Calculated properties

formula; symmetry; theory; light transmittance τ_v (metal film, thickness 10 nm, DMFT) [%]; theoretical paramagnetic-state gap in the dynamical mean-field theory calculation of optical properties [eV]; ratio of DMFT to DFT optical spectral weight up to 0.5 eV [%]; DMFT-calculated linear absorption coefficient for 5000 nm light [per μm]; DMFT-calculated reflectivity R at λ = 5000 nm [%]; DMFT solar absorptance of a flat surface [%]
tetragonal FePd4; #87; r2SCAN+DMFT at 600 K with a fixed double counting; 26; 0.0; 59; 33.8; 86; 30